Crystal & Theory & Remark & Cahill-Pohl lower limit to the thermal conductivity at 300 K [W/m·K] & Cahill-Pohl minimum thermal conductivity at high temperature [W/m·K] & Longitudinal speed of sound [km s⁻¹] & Shear wave speed [km s⁻¹] \\
\hline
(Al₂O₃)₀.₃₄₂(TiO₂)₀.₆₅₈ glass & r2SCAN+rVV10 & a learned potential made the glass & 1.3 & 1.7 & 7.37 & 3.94 \\
(Nb₂O₅)₀.₃₄₂(TiO₂)₀.₆₅₈ glass & r2SCAN+rVV10 & a learned potential made the glass & 0.99 & 1.1 & 5.34 & 2.89 \\
(ZnO)₀.₅₅₉(In₂O₃)₀.₂₄₂(WO₃)₀.₁₉₉ glass & r2SCAN+rVV10 & a learned potential made the glass & 0.83 & 0.90 & 4.49 & 2.22 \\
amorphous Ti44Si33Ta23 oxide & r2SCAN+rVV10 & a learned potential made the glass & 0.92 & 1.0 & 4.71 & 2.77 \\
(In₂O₃)₀.₄₇₁(ZnO)₀.₃₃₈(WO₃)₀.₁₉₁ glass & r2SCAN+rVV10 & a learned potential made the glass & 0.84 & 0.92 & 4.59 & 2.28 \\
(SiO₂)₀.₆₂₉(La₂O₃)₀.₁₄₃(TiO₂)₀.₂₂₉ glass & r2SCAN+rVV10 & a learned potential made the glass & 0.91 & 1.0 & 4.97 & 2.77 \\
Ge₂₃Si₂₉Se₂₄S₂₄ glass (at.%) & r2SCAN+rVV10 & a learned potential made the glass; its conductivities tend to be high & 0.46 & 0.48 & 3.49 & 2.03 \\
(In₂O₃)₀.₅₃₈(SnO₂)₀.₂₇₇(WO₃)₀.₁₈₅ glass & r2SCAN+rVV10 & a learned potential made the glass & 0.87 & 0.97 & 4.80 & 2.40 \\
(La₂O₃)₀.₄₅₇(Al₂O₃)₀.₂₆₇(TiO₂)₀.₂₇₆ glass & r2SCAN+rVV10 & a learned potential made the glass & 0.84 & 0.92 & 4.88 & 2.50 \\
amorphous B51Mg26Si13Ca10 oxide & r2SCAN+rVV10 & a learned potential made the glass & 1.2 & 1.4 & 6.17 & 3.24 \\
Hf₀.₇₆Y₀.₁₈La₀.₀₆O₁.₂₈N₀.₄ glass & r2SCAN+rVV10 & a learned potential made the glass & 0.86 & 0.94 & 4.67 & 2.45 \\
(Ta₂O₅)₀.₅₅(HfO₂)₀.₄₅ glass & r2SCAN+rVV10 & a learned potential made the glass & 0.79 & 0.85 & 4.13 & 2.27 \\
Si₈₈H₁₂ glass (2.099 g/cm3) & r2SCAN+rVV10 & a learned potential made the glass & 1.0 & 1.2 & 7.22 & 4.27 \\
amorphous Nb59Ti18Ba13Si10 oxide & r2SCAN+rVV10 & a learned potential made the glass & 0.84 & 0.92 & 4.73 & 2.55 \\
(GeO₂)₀.₇₃(SiO₂)₀.₁₁(ZnO)₀.₁(TiO₂)₀.₀₆ glass & r2SCAN+rVV10 & a learned potential made the glass & 0.76 & 0.81 & 4.08 & 2.35 \\
amorphous Si88C7H5 at 2.243 g/cm³ & r2SCAN+rVV10 & a learned potential made the glass & 1.1 & 1.3 & 7.66 & 4.49 \\